At the DFT (r2SCAN) level, K3Cr11S18 (space group C2/m, #12) shows a vibrational free energy (50 K) of 44 meV/atom, a vibrational free energy (100 K) of 42 meV/atom, a vibrational free energy (200 K) of 30 meV/atom, a vibrational free energy (298 K) of 8 meV/atom, a vibrational free energy (600 K) of -100 meV/atom and a vibrational free energy (1000 K) of -302 meV/atom.

At the DFT (r2SCAN) level, Ca3WO6 (space group P21/c) shows a vibrational free energy (50 K) of 63 meV/atom, a vibrational free energy (100 K) of 61 meV/atom, a vibrational free energy (200 K) of 51 meV/atom, a vibrational free energy (298 K) of 34 meV/atom, a vibrational free energy (600 K) of -56 meV/atom and a vibrational free energy (1000 K) of -231 meV/atom.

At the DFT (r2SCAN) level, TiAs2O7 (space group C2/c, #15) shows a vibrational free energy (50 K) of 79 meV/atom, a vibrational free energy (100 K) of 77 meV/atom, a vibrational free energy (200 K) of 69 meV/atom, a vibrational free energy (298 K) of 54 meV/atom, a vibrational free energy (600 K) of -25 meV/atom and a vibrational free energy (1000 K) of -183 meV/atom.

According to r2SCAN+rVV10, K2AgBi (space group Cmcm) has a vibrational free energy (50 K) of 14 meV/atom, a vibrational free energy (100 K) of 4 meV/atom, a vibrational free energy (200 K) of -31 meV/atom, a vibrational free energy (298 K) of -77 meV/atom, a vibrational free energy (600 K) of -265 meV/atom and a vibrational free energy (1000 K) of -574 meV/atom.

At the DFT (r2SCAN) level, Sr6Y2Al4O15 (space group C2, #5) shows a vibrational free energy (50 K) of 63 meV/atom, a vibrational free energy (100 K) of 61 meV/atom, a vibrational free energy (200 K) of 49 meV/atom, a vibrational free energy (298 K) of 30 meV/atom, a vibrational free energy (600 K) of -67 meV/atom and a vibrational free energy (1000 K) of -250 meV/atom.

At the r2SCAN+U level, Ca2ScMoO6 (space group P21/c, #14) shows a vibrational free energy (50 K) of 63 meV/atom, a vibrational free energy (100 K) of 62 meV/atom, a vibrational free energy (200 K) of 54 meV/atom, a vibrational free energy (298 K) of 38 meV/atom, a vibrational free energy (600 K) of -48 meV/atom and a vibrational free energy (1000 K) of -219 meV/atom.

According to DFT (r2SCAN), α-NaVO3 (space group C2/c, #15) has a vibrational free energy (50 K) of 69 meV/atom, a vibrational free energy (100 K) of 67 meV/atom, a vibrational free energy (200 K) of 56 meV/atom, a vibrational free energy (298 K) of 37 meV/atom, a vibrational free energy (600 K) of -57 meV/atom and a vibrational free energy (1000 K) of -236 meV/atom.

At the DFT (r2SCAN) level, Li4P2S6 (space group P-3m1) shows a vibrational free energy (50 K) of 50 meV/atom, a vibrational free energy (100 K) of 48 meV/atom, a vibrational free energy (200 K) of 37 meV/atom, a vibrational free energy (298 K) of 16 meV/atom, a vibrational free energy (600 K) of -86 meV/atom and a vibrational free energy (1000 K) of -279 meV/atom.

According to r2SCAN+rVV10, Ag2SnTe2Se (space group Cmc21, #36) has a vibrational free energy (50 K) of 17 meV/atom, a vibrational free energy (100 K) of 8 meV/atom, a vibrational free energy (200 K) of -25 meV/atom, a vibrational free energy (298 K) of -70 meV/atom, a vibrational free energy (600 K) of -251 meV/atom and a vibrational free energy (1000 K) of -550 meV/atom.

According to DFT (r2SCAN), Mg4P6N12Se (space group I-43m, #217) has a vibrational free energy (50 K) of 105 meV/atom, a vibrational free energy (100 K) of 104 meV/atom, a vibrational free energy (200 K) of 99 meV/atom, a vibrational free energy (298 K) of 90 meV/atom, a vibrational free energy (600 K) of 31 meV/atom and a vibrational free energy (1000 K) of -97 meV/atom.

At the DFT (r2SCAN) level, Sc4Rh7Ge6 (space group Im-3m, #229) shows a vibrational free energy (50 K) of 33 meV/atom, a vibrational free energy (100 K) of 30 meV/atom, a vibrational free energy (200 K) of 13 meV/atom, a vibrational free energy (298 K) of -14 meV/atom, a vibrational free energy (600 K) of -140 meV/atom and a vibrational free energy (1000 K) of -367 meV/atom.

At the DFT (r2SCAN) level, Na6MnS4 (space group P63mc, #186) shows a vibrational free energy (50 K) of 32 meV/atom, a vibrational free energy (100 K) of 28 meV/atom, a vibrational free energy (200 K) of 10 meV/atom, a vibrational free energy (298 K) of -19 meV/atom, a vibrational free energy (600 K) of -151 meV/atom and a vibrational free energy (1000 K) of -384 meV/atom.

At the DFT (r2SCAN) level, Ba4Al5 (space group P63/mmc, #194) shows a vibrational free energy (50 K) of 25 meV/atom, a vibrational free energy (100 K) of 20 meV/atom, a vibrational free energy (200 K) of -5 meV/atom, a vibrational free energy (298 K) of -40 meV/atom, a vibrational free energy (600 K) of -192 meV/atom and a vibrational free energy (1000 K) of -453 meV/atom.

At the DFT (r2SCAN) level, Ba5B4O10F2 (space group C2/c, #15) shows a vibrational free energy (50 K) of 79 meV/atom, a vibrational free energy (100 K) of 77 meV/atom, a vibrational free energy (200 K) of 63 meV/atom, a vibrational free energy (298 K) of 42 meV/atom, a vibrational free energy (600 K) of -56 meV/atom and a vibrational free energy (1000 K) of -237 meV/atom.

At the DFT (r2SCAN) level, ZnSeO3 (space group Pbca, #61) shows a vibrational free energy (50 K) of 65 meV/atom, a vibrational free energy (100 K) of 63 meV/atom, a vibrational free energy (200 K) of 51 meV/atom, a vibrational free energy (298 K) of 32 meV/atom, a vibrational free energy (600 K) of -63 meV/atom and a vibrational free energy (1000 K) of -243 meV/atom.

According to r2SCAN+rVV10, HgIn4As4Se (space group R3m, #160) has a vibrational free energy (50 K) of 24 meV/atom, a vibrational free energy (100 K) of 17 meV/atom, a vibrational free energy (200 K) of -9 meV/atom, a vibrational free energy (298 K) of -47 meV/atom, a vibrational free energy (600 K) of -206 meV/atom and a vibrational free energy (1000 K) of -476 meV/atom.

At the DFT (r2SCAN) level, Ba2La2O5 (space group Pnma, #62) shows a vibrational free energy (50 K) of 38 meV/atom, a vibrational free energy (100 K) of 34 meV/atom, a vibrational free energy (200 K) of 16 meV/atom, a vibrational free energy (298 K) of -12 meV/atom, a vibrational free energy (600 K) of -139 meV/atom and a vibrational free energy (1000 K) of -366 meV/atom.

According to DFT (r2SCAN), LiHoP4O12 (space group C2/c) has a vibrational free energy (50 K) of 99 meV/atom, a vibrational free energy (100 K) of 97 meV/atom, a vibrational free energy (200 K) of 90 meV/atom, a vibrational free energy (298 K) of 77 meV/atom, a vibrational free energy (600 K) of 8 meV/atom and a vibrational free energy (1000 K) of -134 meV/atom.

According to DFT (r2SCAN), Sr5Al9 (space group R-3m, #166) has a vibrational free energy (50 K) of 31 meV/atom, a vibrational free energy (100 K) of 28 meV/atom, a vibrational free energy (200 K) of 9 meV/atom, a vibrational free energy (298 K) of -20 meV/atom, a vibrational free energy (600 K) of -152 meV/atom and a vibrational free energy (1000 K) of -387 meV/atom.

According to r2SCAN+U, Ba5Nd8Mn4O21 (space group I4/m, #87) has a vibrational free energy (50 K) of 47 meV/atom, a vibrational free energy (100 K) of 44 meV/atom, a vibrational free energy (200 K) of 30 meV/atom, a vibrational free energy (298 K) of 6 meV/atom, a vibrational free energy (600 K) of -105 meV/atom and a vibrational free energy (1000 K) of -310 meV/atom.

According to r2SCAN+U, Ba2CaCuMn2F14 (space group C2/c) has a vibrational free energy (50 K) of 47 meV/atom, a vibrational free energy (100 K) of 45 meV/atom, a vibrational free energy (200 K) of 31 meV/atom, a vibrational free energy (298 K) of 8 meV/atom, a vibrational free energy (600 K) of -101 meV/atom and a vibrational free energy (1000 K) of -304 meV/atom.

According to DFT (r2SCAN), Zr2Ga3 (space group Fdd2, #43) has a vibrational free energy (50 K) of 30 meV/atom, a vibrational free energy (100 K) of 26 meV/atom, a vibrational free energy (200 K) of 8 meV/atom, a vibrational free energy (298 K) of -21 meV/atom, a vibrational free energy (600 K) of -154 meV/atom and a vibrational free energy (1000 K) of -390 meV/atom.

At the DFT (r2SCAN) level, BaCa2AgF8 (space group P-1, #2) shows a vibrational free energy (50 K) of 41 meV/atom, a vibrational free energy (100 K) of 38 meV/atom, a vibrational free energy (200 K) of 23 meV/atom, a vibrational free energy (298 K) of -1 meV/atom, a vibrational free energy (600 K) of -118 meV/atom and a vibrational free energy (1000 K) of -330 meV/atom.

According to DFT (r2SCAN), Ba2SrRhO6 (space group C2/m, #12) has a vibrational free energy (50 K) of 50 meV/atom, a vibrational free energy (100 K) of 47 meV/atom, a vibrational free energy (200 K) of 32 meV/atom, a vibrational free energy (298 K) of 8 meV/atom, a vibrational free energy (600 K) of -105 meV/atom and a vibrational free energy (1000 K) of -311 meV/atom.

At the r2SCAN+rVV10 level, V2Se9 (space group C2/c, #15) shows a vibrational free energy (50 K) of 30 meV/atom, a vibrational free energy (100 K) of 25 meV/atom, a vibrational free energy (200 K) of 4 meV/atom, a vibrational free energy (298 K) of -28 meV/atom, a vibrational free energy (600 K) of -170 meV/atom and a vibrational free energy (1000 K) of -417 meV/atom.

According to DFT (r2SCAN), MgPd3O6 (space group Cmmm, #65) has a vibrational free energy (50 K) of 74 meV/atom, a vibrational free energy (100 K) of 73 meV/atom, a vibrational free energy (200 K) of 66 meV/atom, a vibrational free energy (298 K) of 53 meV/atom, a vibrational free energy (600 K) of -23 meV/atom and a vibrational free energy (1000 K) of -178 meV/atom.

According to r2SCAN+rVV10, Bi2Se3 (space group P21/m, #11) has a vibrational free energy (50 K) of 17 meV/atom, a vibrational free energy (100 K) of 9 meV/atom, a vibrational free energy (200 K) of -22 meV/atom, a vibrational free energy (298 K) of -64 meV/atom, a vibrational free energy (600 K) of -239 meV/atom and a vibrational free energy (1000 K) of -532 meV/atom.

According to DFT (r2SCAN), Ba3SrRe2O9 (space group P63/m, #176) has a vibrational free energy (50 K) of 51 meV/atom, a vibrational free energy (100 K) of 48 meV/atom, a vibrational free energy (200 K) of 34 meV/atom, a vibrational free energy (298 K) of 10 meV/atom, a vibrational free energy (600 K) of -101 meV/atom and a vibrational free energy (1000 K) of -304 meV/atom.

At the r2SCAN+rVV10 level, Ba2SrS3 (space group P-3m1) shows a vibrational free energy (50 K) of 26 meV/atom, a vibrational free energy (100 K) of 21 meV/atom, a vibrational free energy (200 K) of -1 meV/atom, a vibrational free energy (298 K) of -35 meV/atom, a vibrational free energy (600 K) of -181 meV/atom and a vibrational free energy (1000 K) of -434 meV/atom.

According to DFT (r2SCAN), protoenstatite (MgSiO3) has a vibrational free energy (50 K) of 92 meV/atom, a vibrational free energy (100 K) of 92 meV/atom, a vibrational free energy (200 K) of 86 meV/atom, a vibrational free energy (298 K) of 75 meV/atom, a vibrational free energy (600 K) of 10 meV/atom and a vibrational free energy (1000 K) of -127 meV/atom.

According to DFT (r2SCAN), Na4Ga3Si3O12Cl (space group P-43n) has a vibrational free energy (50 K) of 76 meV/atom, a vibrational free energy (100 K) of 75 meV/atom, a vibrational free energy (200 K) of 65 meV/atom, a vibrational free energy (298 K) of 48 meV/atom, a vibrational free energy (600 K) of -38 meV/atom and a vibrational free energy (1000 K) of -206 meV/atom.

At the r2SCAN+rVV10 level, C8H14O12Sr2 (space group P21/c, #14) shows a vibrational free energy (50 K) of 189 meV/atom, a vibrational free energy (100 K) of 188 meV/atom, a vibrational free energy (200 K) of 181 meV/atom, a vibrational free energy (298 K) of 171 meV/atom, a vibrational free energy (600 K) of 114 meV/atom and a vibrational free energy (1000 K) of 0.0 meV/atom.